Simulation summary

Mg2IrGe2 [P4/mbm] by r²SCAN → E_above_hull 26 meV per atom, E_coh per atom 4.06 eV/atom, electronic DOS g(EF) 0.15 per eV per atom, Sommerfeld constant without mass enhancement 1.75 mJ/(mol K²), calculated density 7.52 g/cm^3, energy of formation including the spin-orbit interaction -0.391 eV/atom
YMn2Si2C [P4/mmm] by r²SCAN → E_above_hull 68 meV per atom, E_coh per atom 5.05 eV/atom, electronic DOS g(EF) 0.33 per eV per atom, Sommerfeld constant without mass enhancement 4.62 mJ/(mol K²), calculated density 5.37 g/cm^3
MgZr2Pd2Zn2 [C2/m] by r²SCAN → E_above_hull 54 meV per atom, E_coh per atom 3.97 eV/atom, electronic DOS g(EF) 0.57 per eV per atom, Sommerfeld constant without mass enhancement 9.38 mJ/(mol K²), calculated density 7.51 g/cm^3
V2NiPt5 [Pbam] by r²SCAN → E_above_hull 26 meV per atom, E_coh per atom 5.79 eV/atom, electronic DOS g(EF) 0.92 per eV per atom, Sommerfeld constant without mass enhancement 17.28 mJ/(mol K²), calculated density 16.53 g/cm^3, energy of formation including the spin-orbit interaction -0.473 eV/atom
ScHfPd2Al4 [Amm2] by r²SCAN → E_above_hull 25 meV per atom, E_coh per atom 4.88 eV/atom, electronic DOS g(EF) 0.21 per eV per atom, Sommerfeld constant without mass enhancement 4.00 mJ/(mol K²), calculated density 6.67 g/cm^3, energy of formation including the spin-orbit interaction -0.761 eV/atom
ScZr2Ni2 [P4/mbm] by r²SCAN → E_above_hull 56 meV per atom, E_coh per atom 5.28 eV/atom, electronic DOS g(EF) 0.89 per eV per atom, Sommerfeld constant without mass enhancement 10.50 mJ/(mol K²), calculated density 6.48 g/cm^3
ScOs3B4 [Cmcm] by r²SCAN → E_above_hull 27 meV per atom, E_coh per atom 7.14 eV/atom, electronic DOS g(EF) 0.20 per eV per atom, Sommerfeld constant without mass enhancement 3.68 mJ/(mol K²), calculated density 12.82 g/cm^3, energy of formation including the spin-orbit interaction -0.479 eV/atom
Sr2Rh3Sn5 [Ibam] by r²SCAN → E_above_hull 19 meV per atom, E_coh per atom 4.26 eV/atom, electronic DOS g(EF) 0.59 per eV per atom, Sommerfeld constant without mass enhancement 13.9 mJ/(mol K²), calculated density 7.77 g/cm^3, energy of formation including the spin-orbit interaction -0.639 eV/atom
La6IrTe2 [P-62m] by r2SCAN+rVV10 → E_above_hull 12 meV per atom, E_coh per atom 5.26 eV/atom, electronic DOS g(EF) 0.70 per eV per atom, Sommerfeld constant without mass enhancement 14.94 mJ/(mol K²), calculated density 7.77 g/cm^3, energy of formation including the spin-orbit interaction -1.027 eV/atom
SrIn2SnBi2 [Pmc21] by r2SCAN+rVV10 → E_above_hull 144 meV per atom, E_coh per atom 2.88 eV/atom, electronic DOS g(EF) 0.28 per eV per atom, Sommerfeld constant without mass enhancement 3.90 mJ/(mol K²), calculated density 7.29 g/cm^3, energy of formation including the spin-orbit interaction -0.241 eV/atom
Mn3RhAs4 [P2/m] by r²SCAN → E_above_hull 47 meV per atom, E_coh per atom 3.76 eV/atom, electronic DOS g(EF) 0.34 per eV per atom, Sommerfeld constant without mass enhancement 6.40 mJ/(mol K²), calculated density 6.81 g/cm^3
Y2Ir5InGa2 [P4/mbm] by r²SCAN → E_above_hull 57 meV per atom, E_coh per atom 5.88 eV/atom, electronic DOS g(EF) 0.41 per eV per atom, Sommerfeld constant without mass enhancement 9.7 mJ/(mol K²), calculated density 13.47 g/cm^3, energy of formation including the spin-orbit interaction -0.661 eV/atom
La2RuRh3Sb4 [P-4m2] by r²SCAN → E_above_hull 18 meV per atom, E_coh per atom 4.94 eV/atom, electronic DOS g(EF) 0.59 per eV per atom, Sommerfeld constant without mass enhancement 14.0 mJ/(mol K²), calculated density 9.00 g/cm^3, energy of formation including the spin-orbit interaction -0.869 eV/atom
U2Re3Si5 [P4/mnc] by r²SCAN → E_above_hull 0.0 meV per atom, E_coh per atom 6.19 eV/atom, electronic DOS g(EF) 0.63 per eV per atom, Sommerfeld constant without mass enhancement 15.0 mJ/(mol K²), calculated density 11.81 g/cm^3, energy of formation including the spin-orbit interaction -0.498 eV/atom
Ag6InSb [P-6m2] by r²SCAN → E_above_hull 67 meV per atom, E_coh per atom 2.77 eV/atom, electronic DOS g(EF) 0.24 per eV per atom, Sommerfeld constant without mass enhancement 4.56 mJ/(mol K²), calculated density 9.68 g/cm^3, energy of formation including the spin-orbit interaction 0.006 eV/atom
Hf6NiAl2 [P-62m] by r²SCAN → E_above_hull 0.0 meV per atom, E_coh per atom 5.92 eV/atom, electronic DOS g(EF) 0.80 per eV per atom, Sommerfeld constant without mass enhancement 17.01 mJ/(mol K²), calculated density 11.22 g/cm^3, energy of formation including the spin-orbit interaction -0.373 eV/atom